## tetragonal ordered AlSb₀.₅As₀.₅ (I-42d)
DD-r2SCANH with spin-orbit coupling results
theoretical E_g: 1.88 eV

## Ca2Ta2O7 (Fd-3m), at 2.5 GPa
LDA results
theoretical E_g: 2.39 eV